First-principles data

At the r2SCAN+D3(BJ) level, rhombohedral MoS2 (molybdenum disulphide) (R-3m) shows a conventional cell volume (hexagonal axes, Z = 3) of 159.7 Å³ and a volume per atom of 17.75 Å³.
At the r2SCAN+rVV10 level, Cs3SnF5 (Cmc21) shows a volume of the unit cell (Z = 4) of 859.7 Å³.
At the HSEsol level, InGa6As5Sb2 (Imm2) shows a volume of the conventional unit cell (28 atoms) of 688.7 Å³.
At the r²SCAN level, monoclinic CuLiP2 (C2/m) shows a unit cell volume of 142.3 Å³ and a number of atoms in the cell of 8.
At the MACE-MPA-0 (machine-learned potential) level, monoclinic GeSn2N4 (P21/m) shows a unit cell volume (Z = 2) of 217.3 Å³ and a volume per atom of 15.52 Å³.
According to LDA, trigonal Sn10Au4Pd11IrSb6 (P-3m1) has a unit-cell volume of 638.1 Å³, a number of formula units Z of 1 and a volume per atom of 19.94 Å³.
At the PBEsol level, tetragonal Ti2BiRbO6 (P4mm) shows a cell volume (10 atoms) of 127.8 Å³ and a volume per atom of 12.78 Å³.
According to PBEsol, orthorhombic NbTa3 (Cmcm) has a unit cell volume of 282.5 Å³, a number of formula units Z of 4 and a volume per atom of 17.66 Å³.
At the r2SCAN+rVV10 level, orthorhombic NaIO3 (sodium iodate) (Pnma) shows a cell volume V of 286.0 Å³, a number of atoms in the cell of 20 and a volume per atom of 14.30 Å³.
At the rVV10 level, fcc Xe (Fm-3m) shows a cell volume (4 atoms) of 215.3 Å³.
At the r²SCAN level, monoclinic Er2O2Te (C2/c) shows a cell volume of 375.6 Å³ and a number of atoms in the cell of 20.
At the r²SCAN level, tetragonal RuNaAs (P4/nmm) shows a unit cell volume of 114.0 Å³ and a number of formula units Z of 2.
At the r²SCAN level, monoclinic ZrSe2 (zirconium diselenide) (P21/m) shows a unit-cell volume (Z = 2) of 141.8 Å³.
At the r²SCAN level, SnNb2O7 (Cm) shows a unit-cell volume of 840.0 Å³ and a number of atoms in the cell of 60.
According to rSCAN, KF (Fm-3m) has a unit-cell volume of 148.8 Å³, a number of atoms in the cell of 8 and a volume per atom of 18.60 Å³.
According to r²SCAN, tetragonal Au4Sn2GeBi (I4/mmm) has a volume of the conventional unit cell of 365.4 Å³ and a number of formula units Z of 2.